## TlSe-type InKS2
r²SCAN shifted to the HSE06 gap results
direct optical absorption onset E_onset at 1 μm⁻¹: 3.29 eV
theoretical onset energy in excess of the band gap E_g: 0.05 eV
direct optical absorption onset E_onset at 10 μm⁻¹: 4.03 eV
α_dir(589 nm): 0.00 per μm
photovoltaic efficiency limit of a 0.5 μm film from direct optical transitions: 2.2 %

## Ga5N2P3 in Imm2, (100) surface, 3.6 Å film
DFT-HSE06 results
theoretical energy band gap: 3.01 eV

## CsLiPaTe4 in P21/m, #11
DFT-HSE06 results
theoretical energy band gap: 0.00 eV

## tantalum disilicide in P4/nmm, #129
r²SCAN+SOC results
E_f: -0.34 eV/atom
experiment: TaSi2 (hexagonal, P6222): formation enthalpy = -28.5 kcal/mol (298 K)